Crystal  Space group  System  Functional  Remark  Result
tetragonal Cl2TeTl4  I-42d  -  r2SCAN+rVV10  -  electrons per atom (filled shells, Tl 6s) 1.8; band centre from the valence band top (filled shells, Tl 6s) -4.75 eV; electrons per atom (filled shells, Tl 6p) 1.0; electrons per atom (filled shells, Te 5s) 1.7; band centre from the valence band top (filled shells, Te 5s) -10.21 eV; electrons per atom (filled shells, Te 5p) 4.4
monoclinic AgAuBiSe3  P21/m  -  PBEsol  -  lattice constant a 7.954 Å; lattice constant b 4.096 Å; lattice constant c 8.892 Å; density 8.711 g/cm³; mean distance to the nearest neighbour 2.630 Å; β of the conventional cell 98.90 °
C1b AgAsMg  -  (111) surface  PBEsol  -  surface energy 0.57 J/m2
tetragonal Ca2O4Ta  I4/mmm  -  PBEsol  -  density of states within about 0.2 eV of the Fermi level 0.340 states/eV per atom
CaPdSb2  Cmcm  -  r2SCAN+rVV10  -  unscreened plasma energy of free electrons 4.85 eV; least unscreened plasma energy over polarisations 2.59 eV; lowest plasmon 14.02 eV; plasmonic quality −ε1/ε2 at 633 nm 0.08; sunlight absorbed by an opaque piece 43 %; daylight through a 10 nm film 38 %
YSc2Ag2  Cmcm  -  r²SCAN  -  states at the Fermi level 1.02 per eV per atom
monoclinic La3O3Sb  C2/m  Te_Sb, in the growth limit that most favours this defect  r2SCAN with HSE06 band edges  -  formation energy with Fermi level at valence band top (charge +1) -0.10 eV; formation energy with Fermi level at valence band top (charge 0) 0.53 eV; formation energy with Fermi level at valence band top (charge -1) 1.41 eV
rutile SnO2  P42/mnm  Ti on Sn's site  r2SCAN with HSE06 band edges  -  transition level above valence band (+1/0) 0.35 eV; transition level below conduction band (+1/0) 2.49 eV
tetragonal ordered BeSn0.5Si0.5P2  I-4  -  r²SCAN  -  mean Bader basin volume (Be) 2.4 Å³; mean Bader basin volume (Sn) 20.5 Å³; mean Bader basin volume (Si) 9.0 Å³; mean Bader basin volume (P) 27.9 Å³
AlxGa1−xN (x = 0.5)/AlxGa1−xN (x = 0.3125) interface grown on Al0.5Ga0.5N(0001)  -  -  HSE06 with spin–orbit coupling  this method failed a lab check: barrier for holes  hole barrier from the first layer into the second -0.163 eV
monoclinic Al4W  Cm  at a temperature of 600 K  r²SCAN  -  cubic forces at classical thermal displacements percent of harmonic 20; four phonon percent of heat carrying phonons scattering 7; tunnelling percent of conductivity 17
Na3Sc2V3O12  Ia-3d  -  r²SCAN  -  mean electron effective mass 2.50 m_e
monoclinic Ca5N5Nb  Cm  -  r²SCAN  without LO-TO splitting  highest zone-center phonon frequency 807 cm-1
tetragonal Co15Ni4V  P4/mmm  -  r²SCAN  -  magnetisation 1.50 T; spin polarisation at Fermi level -71 %
orthorhombic GePtS  Pca21  -  r²SCAN  -  largest shear thickness coupling k2 0.3 %; largest clamped film e31f 0.29 C/m²; largest harvesting figure 0.4 GPa
AlN glass  -  Si_Al  HSE06  this method missed its lab check in oxides; a learned potential made the glass; only 2 of 6 sites gave a value  standard deviation over sites of the vertical level above valence band (charge 0 to +1) 0.01 eV; standard deviation over sites of the vertical level above valence band (charge 0 to -1) 0.22 eV